Computed values

- tetragonal STl in I4/mcm: r2SCAN+D3 unit cell volume 415.7 Å³, number of formula units Z 8
- C₃CuLi₂N₃ in Cm: DFT-r2SCAN cell volume V (18 atoms) 234.9 Å³
- GeSi₇ in R3: GFN1-xTB (tight binding) unit-cell volume (hexagonal axes) 491.7 Å³, number of formula units Z 3
- Co₂GeMg₂ in P4/mbm: DFT-r2SCAN (remark: doubtful) unit cell volume (10 atoms) 147.0 Å³
- Co3In2O8 in C2/m: HSE12 volume of the unit cell (26 atoms) 266.4 Å³
- Ba₂H₈PdPt in C2/m: optB88-vdW unit cell volume (Z = 2) 348.0 Å³
- KNdO₄V in Pbcm: PBE+U unit-cell volume (28 atoms) 397.0 Å³, volume per atom 14.18 Å³
- In2Ga2Se3Te in R3m: SCAN+rVV10 volume of the conventional unit cell (hexagonal axes) 683.2 Å³, number of formula units Z 3
- Au₄Ca₅ in P2₁/c: DFT-r2SCAN unit-cell volume 471.4 Å³, number of formula units Z 2, volume per atom 26.19 Å³
- PtSr in P6₃/mmc: DFT-r2SCAN cell volume (4 atoms) 110.1 Å³
- F₆SrU in Fm-3m: r2SCAN+rVV10 volume of the conventional unit cell (32 atoms) 773.1 Å³
- AlAu in P4/nmm: PET-MAD-S 1.6 (machine-learned potential) unit cell volume 67.80 Å³, number of atoms in the cell 4, volume per atom 16.95 Å³
- Al₃CoTi₂ in P6₃/mmc: GAM volume of the unit cell (Z = 2) 175.8 Å³
- Ca₂CsKSb₂ in Pmmm: PET-MAD-S 1.6 (machine-learned potential) volume of the unit cell 274.1 Å³, number of formula units Z 1, volume per atom 45.68 Å³
- 4H-Ge in P6₃/mmc: CHGNet 0.3.0 (machine-learned potential) cell volume (8 atoms) 191.0 Å³, volume per atom 23.87 Å³
- SrSnZr2O6 in P4/mmm: DFT-PBE unit-cell volume (10 atoms) 145.2 Å³
- FeTe in Cmme: rev-vdW-DF2 cell volume V 174.6 Å³, number of formula units Z 4
- chalcopyrite GeMgSb₂: SG4 cell volume 494.9 Å³, number of atoms in the cell 16
- HfOSc₂ in Cmmm: DFT-r2SCAN cell volume (Z = 2) 138.1 Å³
- GaO₄P in F-43m: TM cell volume V 453.7 Å³, number of atoms in the cell 24, volume per atom 18.90 Å³
- Ag₃BiSe₄ in C2/m: DFT-r2SCAN cell volume V 372.4 Å³, number of formula units Z 2
- Ca₄Cl₅N in C2/m: DFT-r2SCAN conventional cell volume (20 atoms) 478.6 Å³
- GePt₄Si₃ in Pm: SevenNet-l3i5 (machine-learned potential) volume of the unit cell 126.9 Å³, number of formula units Z 1
- MoO₄Zn in I4₁/a: DFT-PBEsol unit cell volume (Z = 4) 263.6 Å³
- Na3PS4 in Pmn21: DFT-HSE06 unit cell volume 415.2 Å³, number of formula units Z 2, volume per atom 25.95 Å³
- MgLa2YN in P4/mmm: AM05 cell volume V (5 atoms) 123.1 Å³, volume per atom 24.62 Å³
- D03 Fe₃Ga: DFT-r2SCAN unit-cell volume (Z = 4) 194.6 Å³
- hexagonal SnTi₃: DFT-r2SCAN unit cell volume 142.6 Å³, number of atoms in the cell 8
- Co₂Ti in I4₁/amd: DFT-r2SCAN (remark: doubtful) cell volume V 287.7 Å³, number of formula units Z 8
- Ga6N5P in P-6m2: PBE+D3(BJ) volume of the conventional unit cell 202.9 Å³, number of formula units Z 1
- MnSe in Fm-3m: DFT (LDA) cell volume V (8 atoms) 133.0 Å³
- Cl₃F₅Pd₂ in Cm: PET-MAD-S 1.6 (machine-learned potential) cell volume V (20 atoms) 323.2 Å³